Simulation summary

formula; symmetry; method; result
Mo1 Nb3 Ni1 Ti1; I4/mmm; DFT (r2SCAN); "volume of the unit cell 386.8 Å³; number of atoms in the cell 24"
Cu3Au-type Pt3In; -; DFT (PBE); "volume of the unit cell 66.36 Å³; number of atoms in the cell 4; volume per atom 16.59 Å³"
wurtz-kesterite copper zinc silicon sulfide; -; hybrid DFT (HSE06); "volume of the unit cell (Z = 2) 293.9 Å³; volume per atom 18.37 Å³"
Fe4 Ga1 In1 Y4; C2/m; r2SCAN+rVV10; "volume of the unit cell 395.2 Å³; number of formula units Z 2"
Bi2 Cl1 Lu1 O4; P4/mmm; MACE-MPA-0 (machine-learned potential); "volume of the unit cell 134.9 Å³; number of formula units Z 1"
Al3 Co1 Ni1; P3m1; EAM (force field); volume of the unit cell (5 atoms) 78.01 Å³
Hf3 S5 Se1; P3m1; PBE+D3(BJ); "volume of the unit cell 197.7 Å³; number of formula units Z 1"
Ga1 Pd2; C2/m; hybrid DFT (HSE06); volume of the unit cell (Z = 4) 177.0 Å³
Na2PdO3; C2/m; HSE06+D3; volume of the unit cell (24 atoms) 252.0 Å³
O7 Ti3 Zn1; Cc; HSEsol; "volume of the unit cell 437.4 Å³; number of formula units Z 4; volume per atom 9.940 Å³"
BiPO4; P213; DFT (r2SCAN); "volume of the unit cell 316.3 Å³; number of atoms in the cell 24"
YbAl2; Fd-3m; PBE+D3; volume of the unit cell (24 atoms) 467.5 Å³